DFT results

At the r²SCAN level, Sr2HgAsSb [Cmc2_1] ((001) biaxial strain, ε = -0.5%) shows a calculated smallest valence-to-conduction band gap at the same k-point of 0.191 eV. According to HSE, Rb2AuCuSe2 [C2/m] (uniaxial strain ∥ [001]: -2%) has a calculated smallest valence-to-conduction band gap at the same k-point of 2.329 eV. According to LAK, Pb2ZnS3 [Immm] has a calculated smallest valence-to-conduction band gap at the same k-point of 1.867 eV. According to r2SCAN+D3(BJ), tetragonal CHN [I4mm] (under 1.5 GPa pressure) has a calculated smallest valence-to-conduction band gap at the same k-point of 6.768 eV. According to HSE06+D3(BJ), SnPtS2Te2 [P2/m] has a calculated smallest valence-to-conduction band gap at the same k-point of 0.361 eV, a VRH shear modulus G of 26.49 GPa, a VRH-averaged elastic modulus E of 66.66 GPa, a Poisson's ratio ν_H in the Hill approximation of 0.258, an aggregate compressional wave velocity V_P of 3.321 km s⁻¹ and a v_t (polycrystal) of 1.896 km s⁻¹. According to r²SCAN, GaAl5Sb6 [P3m1] has a calculated smallest valence-to-conduction band gap at the same k-point of 1.026 eV. At the HSE level, CdZnS2 [P3m1] shows a calculated smallest valence-to-conduction band gap at the same k-point of 2.321 eV. At the GLLB-SC level, MgZn2S2Te [Imm2] (uniaxial strain ∥ [100]: -0.8%) shows a calculated smallest valence-to-conduction band gap at the same k-point of 2.349 eV. According to rVV10, CBrN [I4mm] (under 4 GPa pressure) has a calculated smallest valence-to-conduction band gap at the same k-point of 3.556 eV. At the HSE level, CsNaInBi [R3m] shows a calculated smallest valence-to-conduction band gap at the same k-point of 0.933 eV. According to HSE, Ag3PSe4 [Pmn2_1] ((001) biaxial strain, ε = +1.5%) (remark: doubtful: this method may have relaxed the cell to another structure than the given one) has a calculated smallest valence-to-conduction band gap at the same k-point of 1.349 eV, an E_strained − E_unstrained of 2.454 meV/atom and an average in-plane normal stress (+ tensile, − compressive) of 1.002 GPa. At the HSE level, Pb5SnS3Te3 [P3m1] (ε = +2.4% along [0001], all other strain components zero) shows a calculated smallest valence-to-conduction band gap at the same k-point of 1.025 eV, an E_strained − E_unstrained of 2.871 meV/atom and a uniaxial stress (+ tensile, − compressive) of 1.053 GPa. According to HSE, Cu2Al2SeSTe2 [C2] (-1.5% uniaxial strain along [010]) has a calculated smallest valence-to-conduction band gap at the same k-point of 1.817 eV. According to B1WC, Ge4SeTe3 [Pm] (under 2 GPa pressure) (remark: doubtful: the step to a band edge, which was taken from another method's bands, may not hold here) has a calculated smallest valence-to-conduction band gap at the same k-point of 0.788 eV. At the HSE level, K3NaS4O10 [Pm] shows a calculated smallest valence-to-conduction band gap at the same k-point of 4.712 eV. At the evGW0@r2SCAN level, CsAgO2 [C2/c] shows a calculated smallest valence-to-conduction band gap at the same k-point of 4.140 eV.